Calculated properties

Q: What does DFT (r2SCAN) give for Pd₆RuTa₂ (space group C2/m)?
A: The volume is 15.2 Å³ per atom.

Task: estimate the DFT (r2SCAN) result for PdSr₂O₃(001) surface (space group Immm) (outermost layer O, subsurface Sr).
Answer: tensile surface stress averaged over directions 2.0 N/m

Task: estimate the optPBE-vdW result for LiNbO3-type magnesium titanate (space group R3c).
Answer: lowest optical phonon at the zone centre (negative if imaginary) 239.5 cm⁻¹

Task: estimate the r2SCAN+U result for CoRa₃O₅ (space group I4/mcm) (remark: One compound that might be among its lowest competing phases, Ra8Co7O21 (structure by analogy, space group Fdd2, with 72 atoms in its primitive cell), went uncalculated, so the energy above the hull may be too low).
Answer: energy above hull 0.0 meV/atom

Task: estimate the r2SCAN+rVV10 result for Al₂In₄CdAs₄Se₄(110) surface (space group I4̄m2).
Answer: surface ionization energy 5.02 eV

Q: What does DFT (r2SCAN) give for Au₄CuCa (space group C2/m)?
A: The resistivity times mean free path along worst axis is 25.7 ×10⁻¹⁶ Ω m².

Task: estimate the r2SCAN+rVV10 result for amorphous As50Sn15Sb5Se30 (remark: a learned potential made the glass; this method failed its lab check; its conductivities tend to be low).
Answer: Allen-Feldman thermal conductivity (600 K) 0.177 W/(m K)

Q: What does r2SCAN+U+rVV10 give for MoCs₂Br₂Cl₄ (space group I4/mmm)?
A: The field gradient Vzz (Cs) is 3.26 ×10²¹ V/m², the field gradient's asymmetry (Cs) is 0.00, the quadrupole coupling size (Cs) is 0.271 MHz, the highest NQR line (Cs) is 0.058 MHz, the field gradient Vzz (Mo) is -13.0 ×10²¹ V/m² and the field gradient's asymmetry (Mo) is 0.00.

Task: estimate the DFT (r2SCAN) result for Ga₅Ir₆Fe (space group Immm).
Answer: field gradient Vzz (Fe) 1.88 ×10²¹ V/m² and field gradient's asymmetry (Fe) 0.18

Q: What does OFR2 give for Ga₂AgGe (space group P4/mmm) (using the MgGa₂Ge cell parameters) (remark: doubtful: it relaxed to a cell whose proportions differ from the given one's by over 8%)?
A: The density of states within about 0.2 eV of the Fermi level is 0.341 states/eV per atom and the mean Fermi velocity is 10.87 10⁵ m/s.

Task: estimate the DFT (r2SCAN) result for the (001) surface of MAB phase Mn2AlB2 (space group Cmmm) (ending in half a plane of AlB2 over 2 Mn).
Answer: surface energy 2.68 J/m²

Task: estimate the DFT (r2SCAN) result for TaPt2Cu (space group Pmmn).
Answer: field gradient Vzz (Ta) 4.81 ×10²¹ V/m², quadrupole coupling size (Ta) 369 MHz, highest NQR line (Ta) 79.0 MHz, field gradient Vzz (Cu) 2.17 ×10²¹ V/m² and field gradient's asymmetry (Cu) 0.33

Q: What does DFT (r2SCAN) give for PtRhLa₂Ge₄ (space group Amm2)?
A: The nearest neighbours (Rh–Ge) is 2.43 Å, the nearest neighbours (Pt–Ge) is 2.46 Å and the nearest neighbours (La–Ge) is 3.26 Å.

Task: estimate the r2SCAN+U+rVV10 result for MnCs₃Cl₇ (space group P4/mbm).
Answer: mean Bader charge (Cs) 0.88 e, mean Bader charge (Mn) 1.67 e and mean Bader charge (Cl) -0.61 e

Task: estimate the HSE06@PBE result for AlBaGeH (space group P3m1) (uniaxial strain ε = +1% along [0001]).
Answer: calculated band gap 1.17 eV

Task: estimate the r2SCAN+rVV10 with HSE06 band edges result for P2₁/m Ta₂Se₃(101̄)/P4₂/nmc hafnium oxide (100) (remark: this method failed a lab check: a barrier's change between two metals on one substrate).
Answer: electron barrier 1.90 eV and hole barrier 4.40 eV

Task: estimate the DFT (r2SCAN) result for Al₃ZnHf₃ (space group C2/m).
Answer: absorption of a small sphere in water (400 to 700 nm) 14 μm²/μm³ and absorption of a small sphere in water (700 to 1350 nm) 5.9 μm²/μm³

Q: What does DFT (r2SCAN) give for Al₃Pt₄Zr (space group R3̄m)?
A: The mean Bader charge (Zr) is 1.87 e, the mean Bader charge (Pt) is -2.08 e and the mean Bader charge (Al) is 2.15 e.

Q: What does DFT (r2SCAN) give for YMgPt2Al2 (space group P-3m1)?
A: The states at the Fermi level is 0.46 per eV per atom.

Q: What does DFT (r2SCAN) give for SnNbBa₂O₆ (space group Fm3̄m)?
A: The density is 6.469 g/cm³, the mean distance to the nearest neighbour is 2.214 Å, the lattice constant a is 8.424 Å, the mean distance from Nb to its 6 nearest neighbours is 1.995 Å and the mean distance from Sn to its 6 nearest neighbours is 2.217 Å.

Q: What does r2SCAN with HSE06 band edges give for Al on B's site in B (space group Pnnm) (site 4g at 0.33 0.98 0)?
A: The zero phonon line (electron capture at charge +1) is 1.28 eV, the relaxation energy (electron capture at charge +1) is 0.23 eV, the mean phonon energy (electron capture at charge +1) is 81 meV, the lower bound on the Huang Rhys factor (electron capture at charge +1) is 2.8, the classical barrier to nonradiative capture (electron capture at charge +1) is 1.23 eV and the emission peak if radiative (electron capture at charge +1) is 1.05 eV.

Q: What does r2SCAN with HSE06 band edges give for O replacing N in BaSiN₂ (space group Cmce) (8f site at (0, 0.1, 0.42))?
A: The zero phonon line (hole capture at charge -1) is 2.79 eV, the relaxation energy (hole capture at charge -1) is 0.99 eV, the mean phonon energy (hole capture at charge -1) is 64 meV, the lower bound on the Huang Rhys factor (hole capture at charge -1) is 15.6, the classical barrier to nonradiative capture (hole capture at charge -1) is 0.82 eV and the emission peak if radiative (hole capture at charge -1) is 1.80 eV.

Task: estimate the r2SCAN+rVV10 with HSE06 band edges result for the Fm3̄m yttrium nitride (100)/P4/mmm potassium tetrachloroplatinate (001) interface.
Answer: valence offset (film less substrate) 2.00 eV and conduction offset (film less substrate) -0.00317 eV

Q: What does r2SCAN-L give for Ta substituting for Ti in TiCr2 (space group Fd-3m) (1 in 8)?
A: The density of states within about 0.4 eV of the Fermi level is 0.652 states/eV per atom.